Simulation summary

CuAlSnTe₄ (I4̄, No. 82) was studied in r²SCAN, where its unit cell volume equals 444.4 Å³, its number of formula units Z equals 2 and its volume per atom equals 31.75 Å³.